Computed values

crystal	theory	unit cell volume [Å³]	number of formula units Z
antiperovskite Ca₃SnO	MACE-MPA-0 (machine-learned potential)	115.5	1